BeZnHg3Te5 (space group #6) / HSE06 / volume of the unit cell (20 atoms) 627.3 Å³
ZrTiN2 (space group #12) / MACE-MPA-0 (machine-learned potential) / cell volume 176.5 Å³ / number of formula units Z 4
Fe6As4O15 (space group #2) / r²SCAN / unit cell volume (Z = 1) 367.0 Å³
beta-gallium oxide (space group #12) / HSEsol / volume of the conventional unit cell 205.4 Å³ / number of formula units Z 4
HfZrSn2S8 (space group C2/m) / r²SCAN+D3(BJ) / conventional cell volume 551.2 Å³ / number of atoms in the cell 24
Be2HgZnSe4 (space group Cm) / HSE06 / volume of the conventional unit cell 342.4 Å³ / number of formula units Z 2
C32H30O8S2 (space group #2) / PET-OMat-S+D3(BJ) (machine-learned potential) (remark: doubtful: the cell isn't fully relaxed) / unit cell volume (Z = 1) 683.0 Å³ / volume per atom 9.486 Å³
BaSrRe2O6 (space group #225) / HSE06 / unit-cell volume 513.2 Å³ / number of formula units Z 4